We ran r²SCAN+U ΔSCF, scaled to measurement on Al2SrS4 (I-42d, no. 122) and found that its estimated position of the lowest-energy 4f–5d absorption of divalent europium is 2.66 eV.